Calculated properties

r2SCAN+rVV10 run on trigonal K2LiNaNb4O8 in P-3m1, substrate: MgO(111) finished: ε_misfit on MgO(111) (best simple lattice match) = 0.10 %, strain ε of the best symmetry-retaining coincidence lattice with MgO(111) = 0.10 %, misfit strain for the best simple symmetry-preserving match to MgO(111) = 0.10 %, smallest commensurate supercell area on MgO(111) with strain ≤ 2% = 8 Å²